Compound & Space group & Method & Unit cell volume [Å³] & Number of atoms in the cell & Volume per atom [Å³] \\
\hline
orthorhombic Zr2Co2In & Cmmm & r²SCAN & 177.2 & 10 & 17.72 \\